compound	space group	functional	result
CaMg14Ga	Amm2	r²SCAN	cell volume V 735.7 Å³; number of formula units Z 2
WSiGe	Cmmm	PET-OMAD-S (machine-learned potential)	cell volume V 169.7 Å³; number of formula units Z 4
HfNO2Sc	I212121	HSE	cell volume V (Z = 4) 242.8 Å³; volume per atom 12.14 Å³
In3O6W	Ia-3d	r²SCAN	cell volume V 2365 Å³; number of atoms in the cell 160; volume per atom 14.78 Å³
O4Sb4SeTe	C2/m	GGA-PBE	cell volume V 376.5 Å³; number of atoms in the cell 20
TiSi	Cmmm	GGA-PBE	cell volume V 58.43 Å³; number of formula units Z 2
CaS27Zn26	F-43m	r²SCAN	cell volume V 4305 Å³; number of atoms in the cell 216; volume per atom 19.93 Å³
KCuI2	I-42d	r²SCAN	cell volume V (Z = 4) 566.0 Å³
AsCaRh	P42/mmc	TPSS	cell volume V (6 atoms) 150.1 Å³
wurtzite zinc telluride	P63mc	GGA-PBEsol	cell volume V (Z = 2) 111.2 Å³; volume per atom 27.79 Å³
BiNaSeTe	R3m	GGA-PBEsol	cell volume V (hexagonal axes, Z = 3) 349.1 Å³
Tl2CdSnS4	I-42m	r2SCAN+rVV10	cell volume V 405.4 Å³; number of atoms in the cell 16